Computed values

With the RPA on formation and cohesion (on r2SCAN's orbitals), we obtain for Ag$_2$MgSnSe$_4$ (P$\bar{4}$2m, No. 111) (remark: from white Sn) a formation energy E$_f$ at the RPA level of -0.58 eV per atom.